D88 Ti5Si3(10-10)/β-In2S3(001) stack | r2SCAN+rVV10 | shortest film–substrate distance 2.33 angstrom | interface dipole -1.14 eV